| Formula | Space group | Theory | Result |
|---|---|---|---|
| AgBi₂LaLi₂ | P3̄m1, trigonal | vdW-DF-C09 | unit cell volume (6 atoms) 140.6 Å³; volume per atom 23.43 Å³ |
| ordered Al₀.₂₅Ga₀.₇₅Sb | Cm, monoclinic | PET-OMAD-S (machine-learned potential) | unit cell volume 458.5 Å³; number of atoms in the cell 16 |
| wurtzite CdSe | P63mc | bond-order (force field) | cell volume (Z = 2) 110.5 Å³; volume per atom 27.62 Å³ |
| Pd8Zn2Se | P4/mmm | r²SCAN | conventional cell volume (11 atoms) 167.8 Å³ |